Q: What does r²SCAN+rVV10 shifted to the HSE06 gap give for calcium monocarboaluminate (Ca4Al2(CO3)(OH)12·5H2O)?
A: The refractive index at 589 nm (at 37° from b) is 1.56, the refractive index at 589 nm (at 46° from c) is 1.58 and the refractive index at 589 nm (at 20° from a) is 1.58.

As measured, Ni(OH)2 (P-3m1) has a refractive index of 1.759 (theophrastite, at 589 nm, in the basal plane, approximate) and a refractive index of 1.76 (theophrastite, at 589 nm, along c, approximate).
Q: What does r²SCAN+U+rVV10 shifted to the HSE06 gap give for brucite-type Ni(OH)2?
A: The refractive index at 589 nm (across c) is 1.78 and the refractive index at 589 nm (along c) is 1.77.

Task: estimate the r²SCAN shifted to the HSE06 gap result for Cs2Tl3F5 in #12.
Answer: refractive index at 589 nm (along a) 1.86, refractive index at 589 nm (perpendicular to the ab plane) 1.89 and refractive index at 589 nm (along b) 1.92

Task: estimate the r²SCAN+rVV10 shifted to the HSE06 gap result for RbK2US4 in #10.
Answer: refractive index at 589 nm (at 54° from a) 2.04, refractive index at 589 nm (along b) 2.25 and refractive index at 589 nm (at 34° from c) 2.34